Crystal, Space group, System, Method, Remark, Total energy minus that of the P3m1 configuration in which 20% of pairs are unlike [meV/atom]
AsGa4NP2, P3m1, "P3m1-ordered, unlike-pair fraction 30%", DFT-HSE06, doubtful: it includes the strain energy of another functional's geometry, -1.009